DFT results

Within r²SCAN, monoclinic AgSnTeO6 in #15 is found to have a phonon cut-off frequency ν_max of 695 1/cm, a maximum ωLO(Γ) of 692 1/cm, a phonon band centre of 370 1/cm, a ΘD from the first moment of the phonon DOS of 709 K, a maximum phonon gap width Δω_max of 65 1/cm and a zero-point energy of 68.7 meV/atom.

CuAuS4 in P2/c was studied in HSE06 + spin-orbit coupling, where its ratio of electrical conductivity to relaxation time at 600 K without doping equals 0.0067 ×10¹⁸ per Ω m s and its ratio of electrical conductivity to relaxation time at 900 K without doping equals 0.14 ×10¹⁸ per Ω m s.

rhombohedral Am6VO12 in #148 was studied in HSE06, where its calculated bandgap Eg for a single spin orientation equals 4.01 eV.

Within HISS, rhombohedral Cd6HgSe3Te4 in #160 is found to have a calculated band-gap energy of 1.07 eV.

Within r²SCAN, orthorhombic Ca2AlF7 in #62 is found to have an average Ca Bader charge of 1.71 e, an average Al Bader charge of 2.64 e and an average F Bader charge of -0.87 e.

Within HSE06+D3, CO2 in Pa-3 (at 1 GPa) is found to have a lattice parameter a of 5.499 angstrom, a density ρ of 1.758 g cm⁻³, a mean nearest-neighbour distance of 1.161 angstrom, a shortest O–neighbor distance in the first coordination shell of 1.161 angstrom, a longest O–X distance (X = first-shell neighbor) of 1.161 angstrom and a volume change of -8.460 %. In the lab, CO2 (cubic, molecular centres on fcc lattice, Pa-3) shows a = 5.56 Å. In the lab, CO2 (solid, Pa-3) at ambient pressure shows a density of 1530 kg/m³ (194 K).

orthorhombic ruthenium(III) bromide (RuBr3) in #59 was studied in HSE06 + spin-orbit coupling, where its S (undoped, 600 K) equals -589 uV/K and its S (undoped, 900 K) equals -407 uV/K.

orthorhombic MgAu2Ga3 in #71 was studied in r²SCAN, where its C_abs/V of a small sphere in water (400–700 nm) equals 11 μm²/μm³ and its C_abs/V of a small sphere in water (700–1350 nm) equals 2.9 μm²/μm³.

Within r²SCAN, cubic thorium(IV) phosphide (Th3P4) in #220 is found to have a vibrational free energy F_vib at T = 50 K of 33 meV/atom, a vibrational free energy F_vib at T = 100 K of 29 meV/atom, a vibrational free energy F_vib at T = 200 K of 11 meV/atom, a vibrational free energy F_vib at T = 298 K of -18 meV/atom, a vibrational free energy F_vib at T = 600 K of -149 meV/atom and a vibrational free energy F_vib at T = 1000 K of -382 meV/atom.

Cs6OCl4 in R-3c was studied in r2SCAN+rVV10 (remark: without LO-TO splitting), where its highest optical phonon frequency at Γ equals 230 1/cm.

monoclinic LiMn2F6 in #5 was studied in r2SCAN+U, where its mean Bader atomic volume of lithium equals 3.5 Å3, its mean Bader atomic volume of manganese equals 8.9 Å3 and its mean Bader atomic volume of fluorine equals 14.5 Å3.

rhombohedral LaMg2Ag2In2 in #166 was studied in r²SCAN, where its C_abs/V of a small sphere in water (400–700 nm) equals 17 μm²/μm³ and its C_abs/V of a small sphere in water (700–1350 nm) equals 7.9 μm²/μm³.

Within r2SCAN+rVV10, trigonal WMoSe2S2 in #164 (300 K) is found to have a v_median of heat carriers along the axis of smallest κ of 1.4 km/s and a median phonon lifetime (heat-carrying modes, minimum-κ direction) of 140 ps.

Within r²SCAN, monoclinic InGa3P3As in #8 is found to have an E_f of -0.46 eV/atom.

Y4AlSn3 in Pmm2 was studied in r²SCAN, where its calculated band-gap energy equals 0.00 eV.

Ag on Zn's site in Ag2Zn3F8 in C2/m (site 4h at 0 0.26 0.5, in the growth that favours it most) was studied in r2SCAN with HSE06 band edges, where its energy of formation for net charge +1 with the electron chemical potential at the VBM equals -0.82 eV, its energy of formation for net charge 0 with the electron chemical potential at the VBM equals 0.09 eV and its energy of formation for net charge -1 with the electron chemical potential at the VBM equals 1.80 eV.